First-principles data

| Compound | Space group | Functional | Result |
|---|---|---|---|
| Sr3Pd7Ag2 | R-3m | r2SCAN | Ag-site Vzz -11.8 ×10²¹ V/m²; Ag quadrupolar asymmetry parameter ηQ 0.00 |
| BaCdS2 | Pnma | r2SCAN+rVV10 | Ba-site Vzz 4.14 ×10²¹ V/m²; Ba quadrupolar asymmetry parameter ηQ 0.52; magnitude of the Ba quadrupole coupling constant 23.6 MHz; highest nuclear quadrupole resonance frequency of barium 12.3 MHz; Cd-site Vzz 12.0 ×10²¹ V/m²; Cd quadrupolar asymmetry parameter ηQ 0.48 |
| InGeNbO6 | P42nm | r2SCAN | In-site Vzz 6.30 ×10²¹ V/m²; In quadrupolar asymmetry parameter ηQ 0.38; magnitude of the In quadrupole coupling constant 118 MHz; highest nuclear quadrupole resonance frequency of indium 19.4 MHz; Ge-site Vzz 1.99 ×10²¹ V/m²; Ge quadrupolar asymmetry parameter ηQ 1 |
| Cs3Y2Br9 | R-3c | r2SCAN+rVV10 | Cs-site Vzz -1.64 ×10²¹ V/m²; Cs quadrupolar asymmetry parameter ηQ 0.26; magnitude of the Cs quadrupole coupling constant 0.136 MHz; highest nuclear quadrupole resonance frequency of cesium 0.029 MHz; Y-site Vzz 2.28 ×10²¹ V/m²; Y quadrupolar asymmetry parameter ηQ 0.00 |
| BaNiRh2 | R3m | r2SCAN | Ba-site Vzz -15.9 ×10²¹ V/m²; Ba quadrupolar asymmetry parameter ηQ 0.00; magnitude of the Ba quadrupole coupling constant 90.5 MHz; highest nuclear quadrupole resonance frequency of barium 45.2 MHz; Ni-site Vzz 2.47 ×10²¹ V/m²; Ni quadrupolar asymmetry parameter ηQ 0.00 |
| Sc2HfPt3Ge3 | Amm2 | r2SCAN | Sc-site Vzz -0.45 ×10²¹ V/m²; Sc quadrupolar asymmetry parameter ηQ 0.08; magnitude of the Sc quadrupole coupling constant 2.39 MHz; highest nuclear quadrupole resonance frequency of scandium 0.512 MHz |